{"formula": "orthorhombic Sr₂AuTe (strontium gold telluride)", "sg": "Cmcm", "xc": "r2SCAN+rVV10", "distance between nearest gold atoms [angstrom]": 2.94, "Sr–Te nearest-neighbor distance [angstrom]": 3.23}
{"formula": "orthorhombic S₄SnTe", "sg": "Pmn2₁", "case": "sheet, 1 layer", "xc": "HSE06+D3(BJ)", "calculated band gap E_g [eV]": 1.4}
{"formula": "orthorhombic intermetallic Co₅PdPt₆", "sg": "Cmmm", "xc": "r²SCAN", "volume per atom [Å3/atom]": 14}
{"formula": "orthorhombic K₂NaMgBr₅ (potassium sodium magnesium bromide)", "sg": "Cmc2₁", "xc": "r2SCAN+rVV10", "electron density-of-states effective mass [m_e]": 0.36, "N_C (300 K) [cm⁻³]": 5.4e+18, "energy difference between the first and second conduction bands [eV]": 0.84, "effective hole mass [m_e]": 10, "hole density-of-states effective mass [m_e]": 13, "effective valence band density of states (300 K) [cm⁻³]": 1.1e+21}
{"formula": "Cd3Hg3Se5Te", "sg": "P3m1", "xc": "Stillinger-Weber (force field)", "frequency of the lowest Γ-point optical mode (negative values denote imaginary frequencies) [cm^-1]": 25.34}
{"formula": "K2Se3", "sg": "Cmc21", "case": "holes", "xc": "r2SCAN + SOC", "remark": "The undoped crystal's own electrons and holes change the coefficient by 10 μV/K or more up to 10¹⁹ per cm³ at 900 K, and the second set's often at heavier doping and lower temperature too. Those values, of which some even have their sign reversed, hang on the gap, and on giving electrons and holes the same relaxation time. r2SCAN usually makes a gap too narrow. HSE06 gives these bands a gap of 1.49 eV", "absolute Seebeck coefficient S(T = 300 K) at doping level N = 1e+18 cm⁻³ [μV/K]": 643, "absolute Seebeck coefficient S(T = 300 K) at doping level N = 1e+19 cm⁻³ [μV/K]": 445, "absolute Seebeck coefficient S(T = 300 K) at doping level N = 1e+20 cm⁻³ [μV/K]": 249, "absolute Seebeck coefficient S(T = 300 K) at doping level N = 1e+21 cm⁻³ [μV/K]": 75}
{"formula": "monoclinic B₄FeO₇", "sg": "P2₁/m", "xc": "HSE06", "largest sphere-integrated Fe moment magnitude [μB]": 3.46}
{"formula": "orthorhombic Cu₂IrS₄ (copper iridium sulfide)", "sg": "Imma", "xc": "r²SCAN", "real permittivity ε′ at 633 nm": 3.2, "ε_2 at 633 nm": 7.1}
{"formula": "rock-salt MgSe", "sg": "Fm-3m", "case": "As on Se's site, in the growth that favours it most", "xc": "r2SCAN with HSE06 band edges", "remark": "further charges may be stable", "formation energy with the Fermi level at midgap [eV]": 0.80}
{"formula": "tetragonal intermetallic Ce₂MgNi₂", "sg": "P4/mbm", "xc": "r²SCAN", "imaginary part of the interband dielectric function at 3 eV": 16, "imaginary part of the interband dielectric function at 5 eV": 5.9}
{"formula": "Mg4VO5", "sg": "R-3m", "case": "temperature: 300", "xc": "Boltzmann equation in the hybrid HSE06", "remark": "without scattering by spins", "orientation-averaged phonon thermal conductivity at 300 K calculated with the HSE06 hybrid functional [W/(m K)]": 25.4, "κ_L along the lowest-κ direction at 300 K (HSE06, BTE) [W/(m K)]": 16.10, "HSE06 Boltzmann-transport lattice thermal conductivity anisotropy (highest/lowest direction) at 300 K": 1.87}
{"formula": "hexagonal ordered InSe₀.₇₅S₀.₂₅", "sg": "P6₃mc", "xc": "r2SCAN + SOC", "remark": "The undoped crystal's own electrons and holes change the coefficient by 10 μV/K or more up to 10¹⁸ per cm³ at 900 K, and the second set's often at heavier doping and lower temperature too. Those values hang on the gap, and on giving electrons and holes the same relaxation time. r2SCAN usually makes a gap too narrow. HSE06 gives these bands a gap of 1.25 eV", "undoped conductivity σ divided by scattering time τ at 600 K [×10¹⁸ per Ω m s]": 0.00049, "undoped conductivity σ divided by scattering time τ at 900 K [×10¹⁸ per Ω m s]": 0.017}